DFT results

amorphous Si66C26H8 at 2.214 g/cm³ | r²SCAN (remark: a learned potential made the glass) | dielectric constant κ (static): 12.481
amorphous Sb50Ge6Te28S16 | r²SCAN (remark: a learned potential made the glass) | dielectric constant κ (static): 33.281
amorphous La43Al37Hf20 oxide | r²SCAN (remark: a learned potential made the glass) | dielectric constant κ (static): 17.920
amorphous Zn55Sn45 oxide | r²SCAN (remark: a learned potential made the glass) | dielectric constant κ (static): 14.452